Simulation summary

Formula, Method, Remark, Hole barrier [eV]
a-Si₀.₈Sr₀.₂O₁.₃₁N₀.₃₃ in contact with GaN, r2SCAN with hybrid band edges, a learned potential made the glass, 0.864
a-Al₂O₃ with a crystalline Zr₃Hf overlayer, r2SCAN with HSE06 band edges, a learned potential made the glass; doubtful, 4.669
amorphous Al2Si2O7 on 4H-SiC, r2SCAN with hybrid band edges, a learned potential made the glass, 3.54